Computed values

formula; method; result
hexagonal AlB2 (0001) covered by cubic NiAl (111); r2SCAN+rVV10; "work of separation 3.31 J/m²; shortest distance across 2.22 Å; contact potential -0.10 eV"
C2/m GaTe(20-1) on R-3m RbLuS2(10-14); r2SCAN+rVV10; "work of separation 0.26 J/m²; shortest distance across 3.32 Å; interface dipole 0.10 eV"